crystal & space group & case & method & result \\
\hline
Ti$_2$TaNb$_3$ & P4mm & - & GGA-PBE & crystal density 8.61 g cm⁻³; ΔE vs. competing phases 36 meV atom⁻¹; cohesive energy (E$_{coh}$) 6.57 eV/atom; DOS at the Fermi level 1.87 per eV per atom \\
HfNbN & P4/nmm & - & r²SCAN & bulk modulus B 220 GPa \\
MgZrS2 & P4/mmm & - & r²SCAN & formation energy -1.49 eV/atom \\
AgReO4 & P3121 & compare: structure & LDA against the same structure & LDA energy above the lower-energy polymorph in the trial report 69 meV atom⁻¹ \\